Compound & Space group & System & Theory & Remark & Result \\
\hline
C$_{8}$H$_{8}$CoN$_{4}$O$_{2}$S$_{2}$ & P2$_{1}$/c & - & r2SCAN+rVV10 shifted to the HSE06 gap & - & direct optical absorption onset E$_{onset}$ at 1 μm⁻¹ 3.06 eV; computed onset energy in excess of the band gap E$_{g}$ 0.30 eV; direct optical absorption onset E$_{onset}$ at 10 μm⁻¹ 3.39 eV; coefficient of direct absorption for 589 nm light 0.00 per μm; ideal PCE at 0.5 μm absorber thickness (direct transitions only) 3.9 % \\
In$_{3}$Sc$_{2}$YN$_{6}$ & P$\bar{3}$m1 & - & DFT-PBEsol & - & lowest optical-branch frequency at the BZ center (negative for an imaginary mode) 69.95 cm⁻¹ \\
Sn$_{6}$Fe$_{6}$La & P6/mmm & - & DFT-r2SCAN & - & volume per atom 18 Å^3/atom \\
hexagonal Li3P & P63/mmc & (10-10) surface, ending in half a plane of Li over Li2P & DFT-r2SCAN & - & surface energy 0.6 J m⁻² \\
rhombohedral Ni₃Se₂ (101̄1)/hexagonal BaNiO₃ (112̄0) & - & - & r2SCAN+rVV10 & - & minimum interfacial distance 1.86 Å; interface dipole barrier 0.279 eV \\
elpasolite GdKCs$_{2}$Cl$_{6}$ & - & - & r2SCAN+rVV10 & - & highest-frequency Cl NQR line 1.59 MHz \\
NiPbO$_{3}$ & R3c & - & DFT-r2SCAN & - & net spin moment 0.0 μB per atom \\
stannite SnZnAg$_{2}$S$_{4}$ & - & (1 1 2) slab & r2SCAN+rVV10 & - & surface energy 0.6 J m⁻² \\
SnTiO$_{4}$ & Cm & hole-type charge carriers & r2SCAN+SOC & - & maximum power factor divided by relaxation time at 300 K 5.2 ×10¹⁰ W/(m K² s); maximum power factor divided by relaxation time at 600 K 14 ×10¹⁰ W/(m K² s); maximum power factor divided by relaxation time at 900 K 22 ×10¹⁰ W/(m K² s) \\
MnCrNb$_{2}$ & P4/mmm & - & DFT-r2SCAN & - & R(450 nm) 61 %; R(550 nm) 59 %; R(633 nm) 57 %; R(650 nm) 56 % \\
Cu$_{3}$Au(111) on a Ti-ended CaTiO$_{3}$(010) substrate & - & - & r2SCAN+rVV10 & this method failed a lab check: a work of adhesion's change between two substrates & work of separation W$_{sep}$ 1.00 J m⁻²; work of adhesion (capped at twice the metal surface energy) 1.00 J m⁻²; Young contact angle θ$_{Y}$ 113 deg \\
RhNdGe$_{3}$ & I4mm & - & anisotropic Eliashberg theory in r2SCAN & - & T$_{c}$ (anisotropic Eliashberg, r2SCAN) 0.4 K \\
C$_{16}$H$_{12}$BrClO$_{2}$S & P$\bar{1}$ & - & r2SCAN+rVV10 & - & effective mass of electrons 3.80 m₀ \\
ZrS2 & R-3m & N on S's site, site 6c at 0 0 0.21, in the growth that favours it most & r2SCAN+rVV10 with HSE06 band edges & - & midgap formation energy 1.32 eV \\
CoCeSi & Pnma & (1 0 1) slab & RPBE & on (101), next to Ce, Co and Si & RPBE energy barrier for dissociative chemisorption of N$_{2}$(g) 0.04 eV; activation barrier E$_{a}$ for N$_{2}$(ads) dissociation calculated with the RPBE functional 0.58 eV; N$_{2}$ dissociation TS energy (RPBE) 0.04 eV; RPBE energy of N$_{2}$ fragments coadsorbed on neighboring sites -1.90 eV \\
Zn$_{2}$RhMn & Fm$\bar{3}$m & - & DFT-r2SCAN & - & volume scaling exponent of the magnetic moment 0.49; bulk modulus (K) 146 GPa \\